Calculated properties

With PBEsol, we obtain for Cd3STe2 (Imm2, #44) a unit cell volume (Z = 2) of 368.1 Å³.
With RPBE, we obtain for Fe2Co3Ni3 (P-4m2, #115) a unit cell volume of 91.19 Å³, a number of formula units Z of 1 and a volume per atom of 11.40 Å³.
Calculations on Zr2FeSi3 (P6_3/mmc, #194) with HISS yield a unit cell volume (Z = 2) of 171.4 Å³.
With PBEsol, we obtain for MgIr2S6 (Cmmm, #65) a unit cell volume (Z = 4) of 659.4 Å³ and a volume per atom of 18.32 Å³.
Calculations on CsIF (I4/mmm, #139) with PBEsol yield a unit cell volume (12 atoms) of 398.9 Å³.
With PET-OMat-S (machine-learned potential), we obtain for Fe6PtAu (P4/mmm, #123) a unit cell volume (Z = 1) of 105.4 Å³ and a volume per atom of 13.17 Å³.
Calculations on ferroelectric lithium niobate (R3c, #161) with PET-OMat-S+D3(BJ) (machine-learned potential) yield a unit cell volume (hexagonal axes) of 321.6 Å³, a number of formula units Z of 6 and a volume per atom of 10.72 Å³.
With r2SCAN+SOC, we obtain for Y2TiRh3 (P4/mmm) a unit cell volume of 108.9 Å³ and a number of atoms in the cell of 6.